a-Si-Al-O-N (cation ratio Si:Al = 82:18, N/(N+O) = 0.23) was studied in r2SCAN with HSE06's shift (remark: a learned potential made the glass), where its computed E_g (Tauc) equals 5.465 eV and its RI at 633 nm equals 1.617. a-As–Se (17 at.% As and 83 at.% Se) was studied in r2SCAN with HSE06's shift (remark: a learned potential made the glass; this method failed a lab check: Tauc gap, between like materials), where its computed E_g (Tauc) equals 1.509 eV. Within r2SCAN with HSE06's shift, a-Sn₀.₃₉Hf₀.₂₁In₀.₂Mg₀.₂Ox (remark: a learned potential made the glass) is found to have a computed E_g (Tauc) of 3.085 eV and a RI at 633 nm of 2.025. Within r2SCAN with HSE06's shift, a-TaAlNbOx (Ta:Al:Nb = 88:7:5) (remark: a learned potential made the glass) is found to have a computed E_g (Tauc) of 4.69 eV and a RI at 633 nm of 2.036. Within r2SCAN with HSE06's shift, a-ZrAlLaOx (Zr:Al:La = 82:12:6) (remark: a learned potential made the glass) is found to have a computed E_g (Tauc) of 5.138 eV and a RI at 633 nm of 2.143. a-As–S (38 at.% As and 62 at.% S) was studied in r2SCAN with HSE06's shift (remark: a learned potential made the glass; this method failed a lab check: Tauc gap, between like materials), where its computed E_g (Tauc) equals 2.167 eV. Within r2SCAN with HSE06's shift, a-Ge–Te–Se (34 at.% Ge, 34 at.% Te and 32 at.% Se) (remark: a learned potential made the glass; this method failed a lab check: Tauc gap, between like materials) is found to have a computed E_g (Tauc) of 0.905 eV. amorphous Nb66Ti21Ta13 oxide was studied in r2SCAN with HSE06's shift (remark: a learned potential made the glass), where its computed E_g (Tauc) equals 4.109 eV and its RI at 633 nm equals 2.187. amorphous Zr60Hf40 oxynitride with 50% N was studied in r2SCAN with HSE06's shift (remark: a learned potential made the glass), where its computed E_g (Tauc) equals 2.970 eV and its RI at 633 nm equals 2.589. Within r2SCAN with HSE06's shift, a-Al₀.₃₅Y₀.₃₃Si₀.₃₂Ox (remark: a learned potential made the glass) is found to have a computed E_g (Tauc) of 6.19 eV and a RI at 633 nm of 1.736.